First-principles data

With DFT (r2SCAN), we obtain for Lu$_3$Y$_{13}$O$_{24}$ in P1, No. 1 an incompressibility of 151 GPa.
Calculations on Mg$_3$Al$_3$N$_5$ in R3m, No. 160 with DFT (r2SCAN) yield an incompressibility of 160 GPa.